{"compound": "Zn8Cu4Ag", "space_group": "C2/m", "system": "Au_{Zn} defect (12-fold site), 1 in 16", "method": "DFT (r2SCAN)", "density of states within about 0.4 eV of the Fermi energy [states/eV per atom]": 0.230}
{"compound": "cubic perovskite NbBaO3", "method": "BEEF-vdW", "density of states within about 0.4 eV of the Fermi energy [states/eV per atom]": 0.277}
{"compound": "Ir2CoGa4", "space_group": "R-3m", "method": "r2SCAN+SOC", "density of states within about 0.4 eV of the Fermi energy [states/eV per atom]": 0.523}
{"compound": "SrCaLa2Pt8", "space_group": "C2/m", "method": "BLYP", "density of states within about 0.4 eV of the Fermi energy [states/eV per atom]": 0.642}
{"compound": "Ti2AlC", "space_group": "R-3m", "method": "DFT (r2SCAN)", "density of states within about 0.4 eV of the Fermi energy [states/eV per atom]": 0.389}
{"compound": "PtNb4", "space_group": "C2/m", "method": "DFT (r2SCAN)", "density of states within about 0.4 eV of the Fermi energy [states/eV per atom]": 0.816}
{"compound": "NiAs-type ScTe", "space_group": "P6_3/mmc", "system": "B_{Te} defect, 25% B", "method": "DFT (r2SCAN)", "density of states within about 0.4 eV of the Fermi energy [states/eV per atom]": 0.753}
{"compound": "RuO2", "space_group": "P4_2/mnm", "system": "Ag_{Ru} defect, 1 in 8", "method": "DFT-PBEsol", "density of states within about 0.4 eV of the Fermi energy [states/eV per atom]": 0.553}
{"compound": "VNbCo2", "space_group": "P4/mmm", "method": "AM05", "density of states within about 0.4 eV of the Fermi energy [states/eV per atom]": 1.206}
{"compound": "MoTi2Ge6", "space_group": "C222", "system": "Hf_{Ti} defect, 1 in 8", "method": "hybrid DFT (HSE06)", "density of states within about 0.4 eV of the Fermi energy [states/eV per atom]": 0.269}
{"compound": "ZrHf3Sb2As2", "space_group": "P3m1", "method": "optPBE-vdW", "density of states within about 0.4 eV of the Fermi energy [states/eV per atom]": 0.294}
{"compound": "ordered HfAs0.5P0.5", "space_group": "R3m", "system": "Sc_{Hf} defect (site 2 of 2), 1 in 26", "method": "DFT (r2SCAN)", "density of states within about 0.4 eV of the Fermi energy [states/eV per atom]": 0.201}
{"compound": "MnFe3N4", "space_group": "I-42m", "method": "optB88-vdW", "density of states within about 0.4 eV of the Fermi energy [states/eV per atom]": 0.791}
{"compound": "NiFe3", "space_group": "Pm-3n", "system": "Pt_{Ni} defect, 25% Pt", "method": "DFT-PBEsol", "density of states within about 0.4 eV of the Fermi energy [states/eV per atom]": 1.017, "electron spin polarization in an energy window around E_F [%]": -40.06, "net magnetic moment of the simulation cell (spin only) [Bohr magnetons]": 33.04, "maximum spin magnetic moment on a single atom [Bohr magnetons]": 2.530}
{"compound": "Ga6Co5V", "space_group": "Immm", "system": "+1% biaxial strain in the (010) plane", "method": "DFT (r2SCAN)", "density of states within about 0.4 eV of the Fermi energy [states/eV per atom]": 0.458, "electron spin polarization in an energy window around E_F [%]": 9.20, "maximum spin magnetic moment on a single atom [Bohr magnetons]": 1.714}
{"compound": "Mo2S3Se", "space_group": "Imm2", "method": "optB88-vdW", "density of states within about 0.4 eV of the Fermi energy [states/eV per atom]": 0.551}